Simulation summary

hexagonal VTa2N3 (P-62m); r²SCAN; crystal density: 12.48 g/cm^3; decomposition energy (negative if stable): 56 meV atom⁻¹; cohesive energy of the solid: 7.13 eV atom⁻¹; density of states at the Fermi level: 0.04 per eV per atom